formula  symmetry  system  functional  remark  highest-frequency Γ mode without LO–TO splitting [1/cm]
YBiO3  R-3  -  PBEsol  without LO-TO splitting  546
rhombohedral In2Ga2P3Sb  R3m, rhombohedral  fixed In2Ga2As3Sb cell  PET-OMAD-S (machine-learned potential)  without LO-TO splitting  314
rhombohedral BaAu2Ni  R-3m, rhombohedral  -  HSE06  without LO-TO splitting  186
K2S3  Cmc21  -  r2SCAN+rVV10  without LO-TO splitting  462
monoclinic Cs2BaCaZnSe4  Cm, monoclinic  +3% equibiaxial strain in (010)  PBEsol  without LO-TO splitting  252
tetragonal NiCu4  I4/m, tetragonal  +1.2% equibiaxial strain in (001)  PET-OMAD-S (machine-learned potential)  without LO-TO splitting  237
monoclinic InGa2N2Sb  Cm, monoclinic  -  MACE-MPA-0 (machine-learned potential)  without LO-TO splitting  544
tetragonal MgTl2SiTe4  I-42m, tetragonal  -  PBEsol  without LO-TO splitting  334
tetragonal Hf2Au3Cu  P4mm, tetragonal  -  PBEsol  without LO-TO splitting  173
monoclinic AgAuS2  C2/m, monoclinic  -  HSE06+D3(BJ)  without LO-TO splitting  350
Sr3Ca5As4  C2  -  MACE-MPA-0+D3(BJ) (machine-learned potential)  without LO-TO splitting  205
InAlP2  I-42d  +1.5% biaxial strain in the (001) plane  r2SCAN  without LO-TO splitting  429